First-principles data

Calculations on a vacant copper site in CuKS (Pnma) (in the growth limit that most favours this defect) with r²SCAN+rVV10 with HSE06 band edges yield a midgap formation energy of 0.94 eV. With DFT (r2SCAN), we obtain for Y3NiAl3Ge2 (P-62m) a bare intraband plasma frequency ħω_p of 3.20 eV, a minimum unscreened ħω_p over polarizations of 2.78 eV, a lowest plasmon excitation energy of 15.30 eV, a solar absorptivity of the opaque material of 49 %, a T_vis of a 10 nm film of 23 % and an energy width ΔE of the hyperbolic window of 0.00 eV. With r²SCAN with HSE06 band edges, we obtain for a vacant copper site in AsCuGeS (R3m) (in the growth limit that most favours this defect) a ΔEf(q = 0) with the Fermi energy at the VBM of 0.69 eV and a ΔEf(q = -1) with the Fermi energy at the VBM of 0.77 eV. Calculations on (H6IO6)(HSO4) (P-1) with r²SCAN+rVV10 yield a calculated minimum vertical gap between the valence and conduction bands of 3.39 eV and a calculated energy gap including spin-orbit interaction of 3.40 eV. With DFT-PBEsol, we obtain for AgLuS2 (I4_1md) (pressurized to 6 GPa) (remark: doubtful: the result may have an error that comes from the set-up or the analysis) a me* of 0.36 m_0. Calculations on La3Pd3Ga8 (Immm) with DFT (r2SCAN) yield a compression modulus of 90 GPa. Calculations on CaNb2O6 (calcium metaniobate) (Pbcn) (at 600 kelvin) with DFT (r2SCAN) yield a lattice thermal conductivity κL in the a direction of 2.0 W/(m·K), a phonon thermal conductivity along b of 1.8 W/(m·K) and a c-axis lattice thermal conductivity of 3.3 W/(m·K). With DFT (r2SCAN), we obtain for AuGa5Rh6 (Cmmm) an avg. Bader vol. (Rh) of 16.0 Å^3, an avg. Bader vol. (Au) of 16.5 Å^3 and an avg. Bader vol. (Ga) of 10.9 Å^3. With r²SCAN+U+rVV10, we obtain for Cl6Cs2NaV (Fm-3m) a me* of 14.00 m_0. With r²SCAN+rVV10 shifted to the HSE06 gap, we obtain for Cl8H2NaNp (P-1) an index of refraction at 41° to the a-axis for a wavelength of 589 nm of 1.79, a principal index of refraction at λ = 589 nm with vibration direction 23° from c of 1.84 and a RI at 589 nm (vibration direction 34° from b) of 1.87. With DFT (r2SCAN), we obtain for NiSiAsP2 (Cm) a ρλ along the worst axis of 21.4 ×10⁻¹⁶ Ω m². With DFT (r2SCAN), we obtain for AcHfKO4 (I4mm) a hole effective mass in the ab plane of 4.3 m_0 and a hole eff. mass (c direction) of 2.0 m_0.